Task: estimate the HSE06 hybrid DFT result for BaPdSb (space group P63/mmc).
Answer: cell volume V 181.1 Å³, number of atoms in the cell 6 and volume per atom 30.19 Å³

Task: estimate the r2SCAN meta-GGA result for Hf2TiIrO8 (space group C2/m).
Answer: unit cell volume 278.3 Å³ and number of formula units Z 2

Task: estimate the DFT (PBEsol) result for LiBiV2O7 (space group C2).
Answer: unit cell volume 302.6 Å³ and number of atoms in the cell 22

Task: estimate the rMS-RPBEl result for Hf2ZrGa3 (space group Cmmm).
Answer: unit cell volume (12 atoms) 219.2 Å³

Task: estimate the r2SCAN meta-GGA result for Rb2As3 (space group Fmmm).
Answer: unit cell volume (40 atoms) 1432 Å³ and volume per atom 35.79 Å³

Q: What does DFT (PBEsol) give for NaCl (sodium chloride) (space group I4/mmm)?
A: The cell volume (Z = 2) is 88.78 Å³ and the volume per atom is 22.19 Å³.

Q: What does DFT (PBE) give for Dy2CdFe2Sn3 (space group Cmcm)?
A: The unit cell volume (Z = 4) is 712.6 Å³.

Task: estimate the HSE06 hybrid DFT result for SrLuCuTe3 (space group Pnma).
Answer: unit cell volume (24 atoms) 726.0 Å³ and volume per atom 30.25 Å³

Task: estimate the DFT (PBEsol) result for FrAgHgS2 (space group I-4m2).
Answer: unit-cell volume 261.2 Å³, number of atoms in the cell 10 and volume per atom 26.12 Å³

Q: What does r2SCAN meta-GGA give for BeZnSnPbSb4 (space group I-4)?
A: The cell volume (16 atoms) is 487.1 Å³ and the volume per atom is 30.44 Å³.

Q: What does PET-MAD-S 1.6 (machine-learned potential) give for Pb4Te3S (space group Cmmm)?
A: The volume of the unit cell (32 atoms) is 994.8 Å³ and the volume per atom is 31.09 Å³.

Q: What does HSE06 hybrid DFT give for Na2TiO3 (space group C2/m)?
A: The unit cell volume (Z = 4) is 266.6 Å³.

Task: estimate the r2SCAN+rVV10 result for Fe2Ga2Te5 (space group P-3m1) (remark: not the ground state).
Answer: unit-cell volume 246.1 Å³ and number of atoms in the cell 9

Task: estimate the CHGNet 0.3.0 (machine-learned potential) result for Na2GeN2 (space group I4/mmm).
Answer: unit cell volume 156.2 Å³ and number of formula units Z 2

Task: estimate the HSE06 hybrid DFT result for InGa4PAs4 (space group R3m).
Answer: volume of the conventional unit cell (hexagonal axes) 704.5 Å³ and number of atoms in the cell 30

Task: estimate the optB88-vdW result for Bi2S2Se (space group Immm).
Answer: unit cell volume 315.4 Å³ and number of formula units Z 2